Computed values

Calculations on Pm16TeSe7O48 (space group P-1) with DFT (r2SCAN) yield a volume per atom of 13.2 A^3/atom.
Calculations on orthorhombic hafnium disilicide (010) covered by hexagonal V₂GaC(0001) with r²SCAN+rVV10 yield a work per unit area to separate the interface into two free surfaces of 5.32 J m⁻², a shortest distance across the interface of 2.48 angstrom and a V_CPD of -0.575 eV.
With hybrid DFT (HSE06), we obtain for K₆PaO₆ (space group No. 148) a largest unsigned sphere-projected magnetic moment among oxygen sites of 0.15 μB.
Calculations on LiCa₃OsO₆ (space group No. 167) with DFT (r2SCAN) yield an E_form of -2.52 eV per atom.